Calculated properties

WRu2Ir (#63) / HSE / cell volume V (Z = 4) 223.1 Å³
CrCoPt2 (#123) / MACE-MPA-0 (machine-learned potential) / cell volume (Z = 1) 55.81 Å³
In2GaAlSb4 (#160) / GGA-PBEsol / unit cell volume (hexagonal axes, 24 atoms) 762.2 Å³
TlCu4Te3 (#123) / r²SCAN / cell volume V (Z = 1) 182.5 Å³ / volume per atom 22.81 Å³
CsRbAu2Se2 (#38) / HSE / conventional cell volume 439.9 Å³ / number of formula units Z 2
MgCdBe2Se4 (#156) / HSE / volume of the unit cell 176.2 Å³ / number of formula units Z 1
Al4P3Sb (#121) / r²SCAN / unit cell volume 359.8 Å³ / number of atoms in the cell 16
ZrCuB (#47) / r²SCAN / volume of the conventional unit cell (12 atoms) 153.6 Å³
ZrNb3Al2C2 (#156) / vdW-DF2 / conventional cell volume (8 atoms) 127.8 Å³
PtNiGeSi (#6) / GGA-PBEsol / unit cell volume (Z = 2) 111.8 Å³
HfAuCuIn (#216) / GGA-PBEsol / volume of the unit cell 278.3 Å³ / number of atoms in the cell 16
TlCrS2 (#160) / HSE06+D3 / cell volume V (hexagonal axes, Z = 3) 241.7 Å³